DFT results

* CoRu$_5$Ta$_2$ [P4/mmm, No. 123]: DFT (PBEsol) unit cell volume 111.2 Å³, number of atoms in the cell 8, volume per atom 13.90 Å³
* HfSe$_2$Te$_2$V [P$\bar{6}$m2, No. 187]: BEEF-vdW unit cell volume (Z = 1) 159.0 Å³
* AuBiTe [P2$_1$3, No. 198]: PET-OMat-S (machine-learned potential) unit cell volume 344.6 Å³, number of atoms in the cell 12
* AuInSb [I4mm, No. 107]: MACE-MPA-0 (machine-learned potential) unit cell volume (Z = 2) 144.4 Å³
* C$_2$N$_2$Te$_2$ [P2$_1$2$_1$2$_1$, No. 19]: PET-OMat-S+D3(BJ) (machine-learned potential) (remark: doubtful: it relaxed to a cell whose proportions differ from the given one's by over 8%) unit cell volume 563.7 Å³, number of atoms in the cell 24
* AuCoV$_2$ [P4/mmm, No. 123]: DFT (PBEsol) unit cell volume 53.57 Å³, number of atoms in the cell 4, volume per atom 13.39 Å³
* AlGa$_5$P$_6$Si$_6$ [Cm, No. 8]: PET-OMat-S (machine-learned potential) unit cell volume 746.3 Å³, number of atoms in the cell 36
* CsGaSe2 [I-4]: DFT (PBE) unit cell volume (40 atoms) 1330 Å³, volume per atom 33.25 Å³
* ordered RuAs$_{1.5}$P$_{0.5}$ [Pm, No. 6]: hybrid DFT (HSE06) unit cell volume 95.68 Å³, number of atoms in the cell 6
* BiTe$_2$Y [Cmcm, No. 63]: vdW-DF-cx unit cell volume (Z = 4) 475.7 Å³, volume per atom 29.73 Å³
* FeLiO$_6$Si$_2$ pyroxene [C2/c, No. 15]: PBE+U unit cell volume (40 atoms) 433.2 Å³
* TiAl3-type Pd3In [I4/mmm]: DFT (PBEsol) unit cell volume (Z = 2) 125.1 Å³
* Cu$_2$MgSe$_4$Si [I$\bar{4}$2m, No. 121]: PET-OMat-S (machine-learned potential) unit cell volume 359.6 Å³, number of formula units Z 2, volume per atom 22.47 Å³
* AgCuZnGeS4 [I-4]: DFT-LDA unit cell volume 302.4 Å³, number of formula units Z 2
* KNa(BH4)2 [R-3m]: DFT (r2SCAN) unit cell volume (hexagonal axes, 36 atoms) 368.6 Å³
* BaGaPt$_4$ [F$\bar{4}$3m, No. 216]: DFT (PBEsol) unit cell volume (Z = 4) 451.1 Å³, volume per atom 18.79 Å³